Calculated properties

r2SCAN+rVV10 gives amorphous As47Ga21S22Se10 (remark: a learned potential made the glass) a mass density of 4.343 g/cm³, a Young's modulus of 36.7 GPa, an average CN of 3.11, a mean bond distance of 2.417 Å and a per-atom formation energy of -0.244 eV per atom. DFT-PBEsol gives YAu2Si2 in I4/mmm, tetragonal (remark: without LO-TO splitting) a top zone-centre optical mode of 493 1/cm. r2SCAN+rVV10 shifted to the HSE06 gap predicts that Sr11Cd6Sb12 in C2/m has a theoretical blueshift of the absorption onset from the bandgap of 0.21 eV, a photon energy at which the direct absorption coefficient reaches 10 μm⁻¹ of 1.96 eV, a direct optical absorption coefficient α at λ = 589 nm of 13 per μm and an ideal solar cell efficiency for a 0.5 μm thick absorber with direct absorption only of 21.8 %. r2SCAN+rVV10 predicts that KSr2USe5 in Immm, orthorhombic has an average QTAIM charge of K of 0.87 e, an average QTAIM charge of Sr of 1.54 e, an average QTAIM charge of U of 1.97 e and an average QTAIM charge of Se of -1.18 e. DFT-r2SCAN predicts that Na4ReN3 in Cc, monoclinic has a bulk modulus of 45 GPa. r2SCAN+rVV10 predicts that C26H20CoN10S2 in C2/m has a net magnetic moment μ of 0.00 μB/atom. DFT-PBEsol predicts that CdAt3 in C2 (remark: without LO-TO splitting) has a top zone-centre optical mode of 137 1/cm. r2SCAN+rVV10 gives SrPtSb2 in Cmcm, orthorhombic a G of 23.5 GPa, a Young's modulus of 63.6 GPa, a Poisson coefficient of 0.35, a ρ of 8.22 g/cm³, a bulk modulus under hydrostatic loading of 70.0 GPa and an elastic anisotropy index Aᵁ of 0.26. DFT-HSE06 gives TiAl in Fd-3m (remark: doubtful) a wavenumber of the lowest-lying optical phonon at the Brillouin zone centre (negative if imaginary) of 182.9 1/cm. r2SCAN+rVV10 gives amorphous Ti–Bi–Ta–La–O (11.4 at.% Ti, 10.7 at.% Bi, 8.3 at.% Ta, 4.1 at.% La and 65.6 at.% O) (remark: a learned potential made the glass) a mass density of 7.06 g/cm³. r2SCAN+rVV10 gives fcc Cu(111) deposited on cubic MgAu(111) an interfacial work of separation of 2.38 J/m^2, a minimum distance across the interface d_min of 2.49 Å and a work function difference (Cu minus MgAu) of 0.497 eV. r2SCAN+U predicts that rubidium cobalt trifluoride in Cmcm, orthorhombic has a 44 component of the elastic stiffness tensor in Voigt notation of 29.1 GPa, a 55 component of the elastic stiffness tensor in Voigt notation of 29.8 GPa and a 66 component of the elastic stiffness tensor in Voigt notation of 30.1 GPa.